Ta<sub>2</sub>W<sub>2</sub>GeSi<sub>7</sub> [Imm2, no. 44] | r2SCAN | cell volume: 339.5 Å³ | number of formula units Z: 2
Ta2Nb3P5 [P-6m2] | PET-MAD-S 1.6 (machine-learned potential) | cell volume (10 atoms): 158.7 Å³
rock-salt AgF [Fm-3m] | PET-OMAD-S (machine-learned potential) | cell volume (8 atoms): 116.4 Å³
HoIr<sub>3</sub>B [Pm-3m, no. 221] | PBEsol | cell volume: 72.30 Å³ | number of atoms in the cell: 5